When VTaB₃ in Cmcm is calculated with r²SCAN, the calculated E_g^SOC is 0.00 eV.